Simulation summary

Co2RhGa2 (space group I4/mmm) / r2SCAN+rVV10 / unit-cell volume: 124.0 Å³ / number of atoms in the cell: 10
LaRh6GaGe3 (space group Amm2) / r2SCAN / unit cell volume (Z = 2): 346.9 Å³
germanium disulfide (GeS2) (space group I-42d) / PBEsol / volume of the conventional unit cell: 281.2 Å³ / number of formula units Z: 4
Rb2Zn3GeAs4 (space group C222) / PBE / conventional cell volume (Z = 2): 516.7 Å³ / volume per atom: 25.83 Å³
HfSn3S8 (space group P-4m2) / PBE+D3(BJ) / conventional cell volume (12 atoms): 265.1 Å³
KCu2VS4 (space group P-42m) / PBE / volume of the unit cell (8 atoms): 215.8 Å³ / volume per atom: 26.98 Å³
paraelectric LiNbO3 (space group R-3c) / r2SCAN / conventional cell volume (hexagonal axes): 318.6 Å³ / number of atoms in the cell: 30
Rh3Ti (space group Pmmn) / r2SCAN / cell volume: 112.7 Å³ / number of formula units Z: 2